DFT results

formula, symmetry, method, result
TaNbN2, C2, DFT (PBE), unit-cell volume 277.1 Å³; number of formula units Z 6
HfTaNb2N4, P2/m, PET-OMat-S (machine-learned potential), unit-cell volume (8 atoms) 89.28 Å³
GdSI, Pmmn, PET-OMat-S+D3(BJ) (machine-learned potential), unit-cell volume 203.5 Å³; number of atoms in the cell 6
LaYCuGe, Amm2, optB86b-vdW, unit-cell volume (Z = 2) 192.2 Å³